Computed values

Q: What does r2SCAN meta-GGA give for TiRu2Al5 (Cm)?
A: The volume of the conventional unit cell is 238.5 Å³ and the number of formula units Z is 2.

Q: What does r2SCAN meta-GGA give for SrB6 (Pm-3m)?
A: The volume of the conventional unit cell (7 atoms) is 73.49 Å³.

Task: estimate the rev-vdW-DF2 result for ZrSnS2Se2 (P2/m).
Answer: volume of the conventional unit cell (6 atoms) 148.7 Å³

Task: estimate the DFT (PBEsol) result for KIrTeSe (C2/m).
Answer: volume of the conventional unit cell (16 atoms) 400.0 Å³

Q: What does BEEF-vdW give for Hf3WSi2C6 (P3m1)?
A: The volume of the conventional unit cell (Z = 1) is 164.1 Å³.

Q: What does r2SCAN meta-GGA give for ordered ScIn0.5Ga0.5 (Cmcm)?
A: The volume of the conventional unit cell is 339.0 Å³, the number of atoms in the cell is 16 and the volume per atom is 21.19 Å³.

Q: What does PET-OMAD-S (machine-learned potential) give for Cu2InAlO4 (P2/m)?
A: The volume of the conventional unit cell is 93.77 Å³ and the number of formula units Z is 1.

Q: What does PET-MAD-S 1.6 (machine-learned potential) give for ordered Al1.5Ga0.5O3 (R3)?
A: The volume of the conventional unit cell (hexagonal axes, 30 atoms) is 263.9 Å³.

Task: estimate the MACE-MPA-0 (machine-learned potential) result for SnZn3O4 (Cm).
Answer: volume of the conventional unit cell (16 atoms) 221.2 Å³

Task: estimate the HSE06+D3 result for In2P2Se3S5 (P21).
Answer: volume of the conventional unit cell 585.1 Å³ and number of formula units Z 2

Task: estimate the r2SCAN meta-GGA result for Hf4Zr3TiO4 (Cm).
Answer: volume of the conventional unit cell 363.6 Å³, number of formula units Z 2 and volume per atom 15.15 Å³

Q: What does rev-vdW-DF2 give for MoW3O12 (Cm)?
A: The volume of the conventional unit cell is 407.5 Å³ and the number of atoms in the cell is 32.

Task: estimate the vdW-DF-cx result for rock-salt LaAs (Fm-3m).
Answer: volume of the conventional unit cell 232.1 Å³ and number of atoms in the cell 8

Task: estimate the r2SCAN meta-GGA result for KBe4SbO7 (P3m1).
Answer: volume of the conventional unit cell 124.3 Å³, number of atoms in the cell 13 and volume per atom 9.560 Å³

Q: What does r2SCAN meta-GGA give for HfGe (Pnma)?
A: The volume of the conventional unit cell is 144.9 Å³, the number of atoms in the cell is 8 and the volume per atom is 18.11 Å³.

Task: estimate the MACE-MPA-0 (machine-learned potential) result for SrMn2SbBi (P3m1).
Answer: volume of the conventional unit cell (Z = 1) 143.0 Å³ and volume per atom 28.60 Å³

Q: What does r2SCAN+rVV10 give for CoI3 (R-3)?
A: The volume of the conventional unit cell (hexagonal axes) is 743.9 Å³ and the number of formula units Z is 6.

Q: What does r2SCAN+rVV10 give for Cs2HfS3 (Cmcm)?
A: The volume of the conventional unit cell (Z = 4) is 786.0 Å³.

Q: What does r2SCAN meta-GGA give for W3Ag (Cmmm)?
A: The volume of the conventional unit cell is 129.9 Å³ and the number of formula units Z is 2.

Task: estimate the r2SCAN meta-GGA result for ErCo3B2 (P6/mmm).
Answer: volume of the conventional unit cell (Z = 1) 63.24 Å³

Task: estimate the DFT-LDA result for BaSrRuO4 (I4mm).
Answer: volume of the conventional unit cell 193.0 Å³ and number of formula units Z 2

Q: What does vdW-DF-cx give for LiYSe2 (P4/mmm)?
A: The volume of the conventional unit cell (4 atoms) is 90.19 Å³.

Q: What does r2SCAN meta-GGA give for elpasolite Cs2NaEuF6?
A: The volume of the conventional unit cell (Z = 4) is 754.0 Å³.

Q: What does PBE+D4 give for ordered In0.25Ga0.25Al0.5P (Pm) (remark: doubtful: the cell isn't fully relaxed)?
A: The volume of the conventional unit cell is 172.1 Å³ and the number of atoms in the cell is 8.

Q: What does DFT (PBE) give for CsCa4AsO3 (P-6m2)?
A: The volume of the conventional unit cell is 232.8 Å³, the number of atoms in the cell is 9 and the volume per atom is 25.87 Å³.

Q: What does r2SCAN+rVV10 give for Cs2Sn2O3 (Pnma)?
A: The volume of the conventional unit cell (Z = 4) is 733.0 Å³.

Q: What does DFT (PBEsol) give for SrPdP (P-6m2)?
A: The volume of the conventional unit cell (3 atoms) is 64.32 Å³.

Task: estimate the DFT (PBEsol) result for ordered CuCNSe0.25S0.75 (Cm).
Answer: volume of the conventional unit cell (32 atoms) 549.2 Å³

Q: What does r2SCAN meta-GGA give for Y2GaSi (Pm)?
A: The volume of the conventional unit cell (Z = 1) is 91.25 Å³.

Q: What does SevenNet-l3i5 (machine-learned potential) give for SrCu2 (Fd-3m)?
A: The volume of the conventional unit cell is 467.9 Å³, the number of atoms in the cell is 24 and the volume per atom is 19.50 Å³.

Task: estimate the HSE06 hybrid DFT result for NbFe4Co (F-43m) (remark: doubtful).
Answer: volume of the conventional unit cell (Z = 4) 326.0 Å³

Q: What does DFT (PBE) give for HfTiC2 (R-3m)?
A: The volume of the conventional unit cell (hexagonal axes) is 137.3 Å³, the number of atoms in the cell is 12 and the volume per atom is 11.44 Å³.